First-principles data

## NaNi2RuO6 (space group R3)
r2SCAN+U results
electron mass (in the ab plane): 3.9 m_e
electron mass (along c): 5.9 m_e

## Ru2Ta2C3 (space group C2/m, #12)
r2SCAN+rVV10 results
volume: 11.7 Å³/atom

## BiCu3S4 (space group Pmn2_1, #31)
r2SCAN meta-GGA results
rms displacement along one axis at 0 K (Bi): 0.041 Å
rms displacement along one axis at 0 K (Cu): 0.052 Å
rms displacement along one axis at 0 K (S): 0.057 Å

## LiPb (11-20) grown on GdTaO4 (001), fit 3
r2SCAN+rVV10 results
remark: this method failed a lab check: work of separation
work of separation: 0.939 J/m²

## Li2CrV(P2O7)2 (space group P1, #1)
r2SCAN+U results
other spins edge below the valence band top: 1.54 eV
other spins edge above the conduction band bottom: 1.28 eV

## RuPSe (space group P2_1/c, #14), holes in the valence band
HSE06 with spin–orbit coupling results
Seebeck coefficient at 900 K (doping 1e+18 per cm³): 345 μV/K
Seebeck coefficient at 900 K (doping 1e+19 per cm³): 424 μV/K
Seebeck coefficient at 900 K (doping 1e+20 per cm³): 244 μV/K
Seebeck coefficient at 900 K (doping 1e+21 per cm³): 113 μV/K

## WCu6Ti5 (space group Cmmm, #65)
PET-OMat-S (machine-learned potential) results
lowest optical phonon at the zone centre (negative if imaginary): 12.94 cm⁻¹

## KSb5S8 (space group Pc, #7)
r2SCAN+rVV10 results
electron mass (at 19° from c): 0.67 m_e
electron mass (at 19° from the normal to the bc plane): 1.5 m_e
electron mass (along b): 4.5 m_e